Q: What does anisotropic Eliashberg theory in r2SCAN give for Zr3InC2 [P63/mmc, #194]?
A: The superconducting temperature by anisotropic Eliashberg theory in r2SCAN, with any correction for spin-orbit coupling is 0.0 K.

Task: estimate the anisotropic Eliashberg theory in r2SCAN result for SmPd2Al3 [P6/mmm, #191].
Answer: superconducting temperature by anisotropic Eliashberg theory in r2SCAN, with any correction for spin-orbit coupling 0.7 K